DFT results

We ran DFT-HSE06 on a (1 1 0)-oriented surface of Ti₂TaIr (space group P4/mmm) (6.5 Å thick) and found that its theoretical band gap is 0.0 eV.
We ran DFT-r2SCAN on Ca₂PdPt₃Ge₄ (space group P4̄m2) and found that its mean Bader charge (Ca) is 1.46 e, its mean Bader charge (Pd) is -0.50 e, its mean Bader charge (Pt) is -1.20 e and its mean Bader charge (Ge) is 0.29 e.
When ZrTa₁₄Nb (space group Cmmm) is calculated with DFT-r2SCAN, the interband ε2 (3 eV) is 15 and the interband ε2 (5 eV) is 15.
We ran DFT-r2SCAN on NiCu₂Sn₄ (space group C2/m) and found that its bulk modulus is 90 GPa.
We ran DFT-r2SCAN on Fr₂UTe₃O₁₂ (space group R3̄m) and found that its states at the Fermi level per eV per atom of its element (U 6d) is 0.040, its states at the Fermi level per eV per atom of its element (U 5f) is 0.34, its states at the Fermi level per eV per atom of its element (Te 5s) is 0.15, its states at the Fermi level per eV per atom of its element (Te 5p) is 0.016 and its states at the Fermi level per eV per atom of its element (O 2p) is 0.048.
When SrRhFeB₂ (space group I4̄m2) is calculated with DFT-HSE06 (remark: doubtful: a missing or small moment may come from starting with too little spin, or none), the lowest optical phonon at the zone centre (negative if imaginary) is 90.70 cm⁻¹.
When Cu₄WO₅ (space group P4̄2m) is calculated with DFT-r2SCAN, the volume is 13 Å³/atom.
When Pt₂SnSe₆ (space group C2/m) is calculated with r2SCAN+rVV10, the rms displacement at 298 K (Pt, a) is 0.091 Å, the rms displacement at 298 K (Pt, b) is 0.065 Å, the rms displacement at 298 K (Pt, c) is 0.078 Å, the rms displacement at 298 K (Sn, a) is 0.122 Å, the rms displacement at 298 K (Sn, b) is 0.079 Å and the rms displacement at 298 K (Sn, c) is 0.093 Å.